Computed values

As measured, AlLiP4O12 (Pbcn) has a density of 2.541 g/cm³ (orthorhombic, single crystal, calculated from X-ray cell). Within r²SCAN, orthorhombic AlLiP4O12 in Pbcn, no. 60 is found to have an energy above hull (E_hull) of 1 meV/atom, a cohesive energy per atom of 5.46 eV per atom and a volumetric mass density of 2.53 g/cm³.